Computed values

Calculations on ZrSi₃S₈ (P3̄m1) with r2SCAN+D3(BJ) yield a cell volume of 232.2 Å³ and a number of formula units Z of 1. Calculations on SbSF (Pnma) with PET-MAD-S 1.6+D3(BJ) (machine-learned potential) yield a volume of the conventional unit cell of 224.1 Å³, a number of atoms in the cell of 12 and a volume per atom of 18.67 Å³. Calculations on Al₂NbZr₃C₂ (P3m1) with r²SCAN yield a unit cell volume (Z = 1) of 132.6 Å³. With r2SCAN+rVV10, we obtain for HfCaCs₂Te₄ (I4̄2m) a unit cell volume (16 atoms) of 659.5 Å³.